{"formula": "Zn2GeSiN4", "sg": "I-42m, no. 121", "xc": "r2SCAN meta-GGA", "VB1–VB2 splitting [eV]": 0.00}
{"formula": "C11H18F3NO3", "sg": "P2_1/m, no. 11", "xc": "r2SCAN+rVV10", "VB1–VB2 splitting [eV]": 0.02}
{"formula": "C10H6N2O4Se2", "sg": "P2_1/c, no. 14", "xc": "r2SCAN+rVV10", "VB1–VB2 splitting [eV]": 0.00}
{"formula": "CuGaMo2O8", "sg": "C2/c", "xc": "r2SCAN meta-GGA", "VB1–VB2 splitting [eV]": 0.05}
{"formula": "CsBeUN3 (cesium beryllium uranium nitride)", "sg": "P2_1/m, no. 11", "xc": "r2SCAN meta-GGA", "VB1–VB2 splitting [eV]": 0.37}
{"formula": "Tl2Ba2O5 (thallium barium oxide)", "sg": "Pnma, no. 62", "xc": "r2SCAN meta-GGA", "VB1–VB2 splitting [eV]": 0.33}
{"formula": "CsRb2GaAs2 (cesium rubidium gallium arsenide)", "sg": "Ibam, no. 72", "xc": "r2SCAN+rVV10", "VB1–VB2 splitting [eV]": 0.03}
{"formula": "La2Hf2O5Se2", "sg": "I4/mmm", "xc": "r2SCAN meta-GGA", "VB1–VB2 splitting [eV]": 0.00}
{"formula": "CsZn2AsH2", "sg": "Cmcm, no. 63", "xc": "r2SCAN meta-GGA", "VB1–VB2 splitting [eV]": 0.23}
{"formula": "YAlCO", "sg": "P6_3mc, no. 186", "xc": "r2SCAN meta-GGA", "VB1–VB2 splitting [eV]": 0.00}
{"formula": "ZnICl", "sg": "Cmmm, no. 65", "xc": "r2SCAN+rVV10", "VB1–VB2 splitting [eV]": 0.18}
{"formula": "BaInTaO5", "sg": "C2/c", "xc": "r2SCAN meta-GGA", "VB1–VB2 splitting [eV]": 0.18}
{"formula": "C14H9Cl3N2", "sg": "P-1, no. 2", "xc": "r2SCAN+rVV10", "VB1–VB2 splitting [eV]": 0.17}
{"formula": "KLiIn2O4 (potassium lithium indium oxide)", "sg": "Cmcm, no. 63", "xc": "r2SCAN meta-GGA", "VB1–VB2 splitting [eV]": 0.00}
{"formula": "RbMoO2F3", "sg": "Imma, no. 74", "xc": "r2SCAN meta-GGA", "VB1–VB2 splitting [eV]": 0.14}
{"formula": "YVRh2Sb2", "sg": "Pmn21", "xc": "r2SCAN meta-GGA", "VB1–VB2 splitting [eV]": 0.06}